Simulation summary

r²SCAN predicts that strontium europium rhenium oxide (Sr2EuReO6) [P2_1/c] has a unit cell volume (20 atoms) of 286.4 Å³ and a volume per atom of 14.32 Å³. MACE-MPA-0 (machine-learned potential) predicts that barium tin hafnium oxide (BaSnHf2O6) [Pmm2] has a volume of the conventional unit cell of 148.4 Å³, a number of formula units Z of 1 and a volume per atom of 14.84 Å³. PET-OMat-S (machine-learned potential) gives aluminum indium arsenide (AlIn2As3) [Cmc2_1] a cell volume (24 atoms) of 656.6 Å³ and a volume per atom of 27.36 Å³. r2SCAN+rVV10 predicts that InGaSeS2 [Cmc21] has a unit-cell volume of 467.4 Å³, a number of formula units Z of 4 and a volume per atom of 23.37 Å³. PET-OMAD-S (machine-learned potential) predicts that Ba5Se4Te [I4/m] has a unit cell volume of 732.5 Å³, a number of formula units Z of 2 and a volume per atom of 36.63 Å³. GGA-PBE predicts that NaCsH2O2 [Pm] has a volume of the unit cell of 118.8 Å³ and a number of atoms in the cell of 6. r²SCAN predicts that InRuO4 [P2/c] has a unit-cell volume (Z = 2) of 139.7 Å³ and a volume per atom of 11.64 Å³. GGA-PBEsol predicts that intermetallic TiMoAl2 [I4/mmm] has a unit cell volume (8 atoms) of 121.5 Å³ and a volume per atom of 15.18 Å³. rev-vdW-DF2 predicts that PtRb6Ge2O2S6 [P2_1/c] has a unit cell volume of 908.8 Å³ and a number of formula units Z of 2. r²SCAN gives HfCuNS [R-3m] a unit cell volume (hexagonal axes) of 336.2 Å³ and a number of atoms in the cell of 24. GGA-PBE gives titanium tin oxide (Ti2SnO) [Cmmm] a conventional cell volume of 129.7 Å³ and a number of atoms in the cell of 8. GGA-PBEsol predicts that cubic SnNb3 has a volume of the unit cell of 145.2 Å³ and a number of formula units Z of 2. r2SCAN+D4 predicts that C22H14N2O2S [C2/c] has a volume of the conventional unit cell of 1694 Å³, a number of atoms in the cell of 164 and a volume per atom of 10.33 Å³. vdW-DF-cx gives SnZnO2 [P3m1] a unit cell volume of 179.6 Å³, a number of atoms in the cell of 12 and a volume per atom of 14.97 Å³. r2SCAN+rVV10 predicts that CoPtTe4 [C2/m] has a volume of the conventional unit cell (12 atoms) of 285.1 Å³. PET-OMat-S (machine-learned potential) gives L12 Pt3Fe [Pm-3m] a unit cell volume (Z = 1) of 59.63 Å³ and a volume per atom of 14.91 Å³. AM05 predicts that rock salt ScN has a unit cell volume (Z = 4) of 89.35 Å³. r²SCAN gives pyrite-type PbO2 [Pa-3] a unit-cell volume of 154.6 Å³, a number of formula units Z of 4 and a volume per atom of 12.88 Å³. MACE-MPA-0 (machine-learned potential) gives intermetallic AgGaSn [I4mm] a volume of the conventional unit cell of 129.8 Å³, a number of atoms in the cell of 6 and a volume per atom of 21.64 Å³. r²SCAN gives NaZn2Ta2F15 [P2/c] a unit cell volume (Z = 4) of 1196 Å³ and a volume per atom of 14.95 Å³. r2SCAN+rVV10 gives Ac5GeTe4 [I4/m] a unit cell volume of 736.4 Å³, a number of atoms in the cell of 20 and a volume per atom of 36.82 Å³. PET-MAD-S 1.6+D3(BJ) (machine-learned potential) gives hafnium sulfide (HfS2) [Pnma] a cell volume V (12 atoms) of 207.1 Å³. r2SCAN+rVV10 gives strontium magnesium cadmium arsenide (Sr2Mg3CdAs4) [P3m1] a unit cell volume of 249.3 Å³ and a number of atoms in the cell of 10. r2SCAN+rVV10 gives Ga2TeSe [P-6m2] a unit cell volume of 218.7 Å³ and a number of formula units Z of 2.